Simulation summary

We ran PBEsol, harmonic on CuLa3Cl3 in Pm-3m, No. 221 and found that its softest optical mode frequency at q = 0 in GGA-PBEsol (negative if unstable) is 55 cm⁻¹, its ω_max(Γ) (PBEsol, no NAC) is 209 cm⁻¹, its min ω_ph(q) over cell-doubling q (PBEsol, < 0 if imaginary) is 38 cm⁻¹, its most negative phonon frequency (PBEsol, 0 if no imaginary modes) is 0 cm⁻¹, its PBEsol highest phonon frequency ω_max is 218 cm⁻¹ and its average phonon frequency (PBEsol) is 121 cm⁻¹.